First-principles data

formula  symmetry  functional  result
CaC2  I4/mmm  r²SCAN+rVV10  cell volume V 94.32 Å³; number of formula units Z 2
Ga4Al3P7  R3m  GGA-PBEsol  cell volume V (hexagonal axes) 851.2 Å³; number of formula units Z 3; volume per atom 20.27 Å³
Ca4Ga2Sn5  P2/m  r²SCAN  cell volume V (Z = 1) 282.7 Å³
ordered Sr0.5Ca0.5ReO3  Pmn21  r²SCAN  cell volume V 242.6 Å³; number of atoms in the cell 20
Pt3Cu2Ga  P2/m  HSE  cell volume V 83.04 Å³; number of formula units Z 1
CrZr2S4  C2/m  r²SCAN  cell volume V (14 atoms) 270.6 Å³; volume per atom 19.33 Å³
CoNi3Si8  P4/mmm  DFT-LDA  cell volume V 150.4 Å³; number of formula units Z 1
cubic SrTiO3  -  LAK  cell volume V 61.23 Å³; number of formula units Z 1
Nb3Ir  Pm-3n  GGA-PBEsol  cell volume V 133.3 Å³; number of formula units Z 2; volume per atom 16.66 Å³
InAl3Sb4  I4/mmm  r²SCAN  cell volume V 396.7 Å³; number of formula units Z 2
TiMg  R-3m  EAM (force field)  cell volume V (hexagonal axes, Z = 3) 117.6 Å³
KPbNbTcO6  F-43m  r²SCAN+rVV10  cell volume V 503.6 Å³; number of atoms in the cell 40; volume per atom 12.59 Å³
ScGaAl  Pmma  GGA-PBEsol  cell volume V (6 atoms) 104.8 Å³
Rb2In4O7  P-31m  r²SCAN  cell volume V (Z = 1) 203.6 Å³
AgAl2O3I  Cm  r²SCAN  cell volume V 224.0 Å³; number of atoms in the cell 14
LuInF4  C2/c  r²SCAN+SOC  cell volume V (24 atoms) 425.8 Å³; volume per atom 17.74 Å³
LiBaN  Pnma  DFT-LDA  cell volume V (Z = 4) 211.1 Å³
CaPbNb2O6  P4/mmm  MACE-MPA-0 (machine-learned potential)  cell volume V 134.8 Å³; number of formula units Z 1; volume per atom 13.48 Å³
PbCl2-type ThS2  -  HSE  cell volume V (Z = 4) 267.8 Å³
Ba3Ca3Bi2SbH3  R32  HSE  cell volume V (hexagonal axes) 1052 Å³; number of formula units Z 3
Cs2LiCr3F10  P-1  r²SCAN+U  cell volume V 251.5 Å³; number of formula units Z 1
CdBeSeS  Cc  r²SCAN+rVV10  cell volume V 325.0 Å³; number of formula units Z 4; volume per atom 20.31 Å³
CoAlGe  P4/nmm  vdW-DF3-opt2  cell volume V (6 atoms) 88.22 Å³
Tl2HgHfCl6  R3  r²SCAN+rVV10  cell volume V (hexagonal axes) 984.0 Å³; number of formula units Z 3